Q: What does r2SCAN+rVV10 give for Ge<sub>4</sub>SiSe<sub>6</sub> (No. 1) (spin-unpolarized)?
A: The volume is 27.2 Å³ per atom.

Task: estimate the r2SCAN with HSE06 band edges result for a Hf monovacancy (V<sub>Hf</sub>) in CuInHfS<sub>4</sub> (No. 74) (growth conditions most conducive to defect formation) (remark: further charges may be stable).
Answer: formation energy with Fermi level in mid gap 2.59 eV

Task: estimate the HSE06 hybrid DFT result for a neutral Zr monovacancy (V<sub>Zr</sub>) (site 5 of 5) in HfZr<sub>5</sub>NbN<sub>7</sub> (No. 160) (42 atoms/cell).
Answer: density of states within about 0.4 eV of the Fermi level 0.275 states/eV per atom

Task: estimate the r2SCAN meta-GGA result for Y<sub>5</sub>SnGe<sub>2</sub> (No. 140).
Answer: states at Fermi level with spin-orbit coupling 0.65 per eV per atom

Q: What does DFT (PBEsol) give for Hf2O (P42/mnm)?
A: The density of states within about 0.4 eV of the Fermi level is 0.465 states/eV per atom.

Task: estimate the r2SCAN meta-GGA result for Ti<sub>5</sub>Ir<sub>4</sub>Pd (No. 123).
Answer: formation energy -0.86 eV per atom

Q: What does r2SCAN+U give for WP3O9 (Cc)?
A: The electron density of states mass is 0.32 m_e, the effective density of conduction states at 300 K is 4.6e+18 per cm³, the distance to the next conduction band of its spin is 1.07 eV, the distance to the conduction bottom of the other spin is 0.28 eV, the hole mass is 8.3 m_e and the hole density of states mass is 4.6 m_e.

Task: estimate the r2SCAN meta-GGA result for Sc<sub>4</sub>PTe<sub>3</sub> (No. 65).
Answer: states at Fermi level with spin-orbit coupling 0.49 per eV per atom